Computed values

Task: estimate the revTPSS result for tetragonal BaTiO3 [P4mm].
Answer: conventional cell volume 64.35 Å³ and number of atoms in the cell 5

Task: estimate the SevenNet-0 (machine-learned potential) result for Li2AgF6 [P42/mnm].
Answer: conventional cell volume 213.0 Å³ and number of atoms in the cell 18

Q: What does PBEsol give for zinc-blende BeSe [F-43m]?
A: The conventional cell volume is 135.4 Å³, the number of formula units Z is 4 and the volume per atom is 16.92 Å³.

Q: What does LAK give for W3MoN4 [P-6m2]?
A: The conventional cell volume is 83.82 Å³ and the number of formula units Z is 1.

Q: What does r2SCAN give for Hf4NbC5 [R-3m]?
A: The conventional cell volume (hexagonal axes) is 366.6 Å³, the number of atoms in the cell is 30 and the volume per atom is 12.22 Å³.

Task: estimate the r2SCAN+rVV10 result for Ba3SiO [Pm-3m].
Answer: conventional cell volume 151.9 Å³, number of atoms in the cell 5 and volume per atom 30.39 Å³

Q: What does PET-OMAD-S (machine-learned potential) give for SnSi4GeC4 [Cm]?
A: The conventional cell volume is 260.2 Å³ and the number of atoms in the cell is 20.

Task: estimate the r2SCAN result for Sc2Fe3Rh [R-3m].
Answer: conventional cell volume (hexagonal axes, 18 atoms) 275.0 Å³ and volume per atom 15.28 Å³

Q: What does PBEsol give for Mg3ScAlSiO8 [Cm]?
A: The conventional cell volume is 291.1 Å³ and the number of atoms in the cell is 28.

Q: What does HSE06 give for Sn2Sb2Se5 [Pnma]?
A: The conventional cell volume is 1031 Å³, the number of atoms in the cell is 36 and the volume per atom is 28.64 Å³.

Q: What does HSE06 give for ordered Ba0.75Sr0.25C2 [C2]?
A: The conventional cell volume is 535.4 Å³, the number of atoms in the cell is 24 and the volume per atom is 22.31 Å³.

Q: What does r2SCAN give for Ge6Si5C [Cm]?
A: The conventional cell volume is 471.7 Å³ and the number of formula units Z is 2.

Q: What does vdW-DF2 give for Ni2AuCuIn8 [P422]?
A: The conventional cell volume (12 atoms) is 284.0 Å³.

Task: estimate the MACE-MPA-0 (machine-learned potential) result for LiGaPb2O6 [P-31m].
Answer: conventional cell volume 123.6 Å³ and number of formula units Z 1

Q: What does r2SCAN give for Pt5AuSi [P4/mmm]?
A: The conventional cell volume (Z = 1) is 109.9 Å³.

Task: estimate the r2SCAN result for KV2S2O [P4/mmm].
Answer: conventional cell volume 108.7 Å³, number of atoms in the cell 6 and volume per atom 18.11 Å³